r²SCAN run on titanium tantalum niobium boride TiTa₂Nb₂B₆ (Cmmm) finished: energy above the hull (EAH) = 13 meV atom⁻¹, cohesion energy = 7.34 eV per atom, DOS(EF) = 0.20 per eV per atom, bare Sommerfeld coefficient = 5.2 mJ/(mol K²), mass density = 9.43 g/cc, ΔEf with SOC = -0.924 eV per atom
PBEsol+DMFT run on VSCl (C2/m) finished: γel = 12.663 mJ/(mol K²)
r²SCAN run on intermetallic ZrMnPt₆ (P4/mmm) finished: energy above the hull (EAH) = 0.0 meV atom⁻¹, cohesion energy = 6.20 eV per atom, DOS(EF) = 0.68 per eV per atom, bare Sommerfeld coefficient = 12.88 mJ/(mol K²), mass density = 17.47 g/cc, ΔEf with SOC = -0.797 eV per atom
r²SCAN run on intermetallic ScIrPdGa (F4̄3m) finished: energy above the hull (EAH) = 40 meV atom⁻¹, cohesion energy = 5.37 eV per atom, DOS(EF) = 0.51 per eV per atom, bare Sommerfeld coefficient = 4.84 mJ/(mol K²), mass density = 11.08 g/cc, ΔEf with SOC = -0.834 eV per atom